First-principles data

When a sheet of ZrPt2Se5Te (Cm) (3 layers) is calculated with r2SCAN+D3(BJ), the cleavage energy is 0.40 J/m².
We ran rVV10 on a freestanding sheet of Sn2S3Te (Pmc21, No. 26) (2 layers) and found that its cleavage energy is 0.37 J/m².
When a freestanding sheet of HBiSe2O6 (Cmc21, No. 36) (2 layers) is calculated with SevenNet-l3i5+D3(BJ) (machine-learned potential), the cleavage energy is 0.16 J/m².
When a freestanding sheet of SnGeSSe (P21/m, No. 11) (2 layers) is calculated with r2SCAN+rVV10 (remark: doubtful), the cleavage energy is 0.43 J/m².